Task: estimate the SevenNet-0 (machine-learned potential) result for NbW2CN2 (Cm).
Answer: volume of the unit cell (Z = 2) 128.4 Å³

Task: estimate the PET-OMat-S (machine-learned potential) result for CoAg3Au2Sn8 (Pm).
Answer: volume of the unit cell 330.6 Å³, number of atoms in the cell 14 and volume per atom 23.62 Å³

Q: What does PET-OMATPES (a learned potential that was trained on r²SCAN), at its own relaxed structure and not DFT's give for B1 KF?
A: The volume of the unit cell is 150.4 Å³, the number of atoms in the cell is 8 and the volume per atom is 18.80 Å³.

Q: What does r²SCAN+rVV10 give for In2Te5 (I4/m)?
A: The volume of the unit cell (Z = 2) is 482.9 Å³ and the volume per atom is 34.49 Å³.

Q: What does rVV10 give for Au2SiTe3 (Cmc21)?
A: The volume of the unit cell (24 atoms) is 739.8 Å³.

Q: What does r²SCAN+U give for RbVF4 (P4/mmm)?
A: The volume of the unit cell is 97.68 Å³ and the number of formula units Z is 1.

Task: estimate the HSE06 result for CsRb3Se2 (P-4m2).
Answer: volume of the unit cell 272.8 Å³ and number of atoms in the cell 6

Task: estimate the optB88-vdW result for SnO (F-43m).
Answer: volume of the unit cell (8 atoms) 170.9 Å³

Task: estimate the r2SCAN result for YCu3Zn2 (P6/mmm).
Answer: volume of the unit cell 92.10 Å³, number of formula units Z 1 and volume per atom 15.35 Å³

Task: estimate the rVV10 result for PdPt2Te3Se3 (R3).
Answer: volume of the unit cell (hexagonal axes) 641.7 Å³, number of atoms in the cell 27 and volume per atom 23.77 Å³

Task: estimate the PBE result for cubic MoC (Fm-3m).
Answer: volume of the unit cell 83.23 Å³ and number of atoms in the cell 8

Q: What does LDA give for W3V (P4/mmm)?
A: The volume of the unit cell is 58.87 Å³ and the number of formula units Z is 1.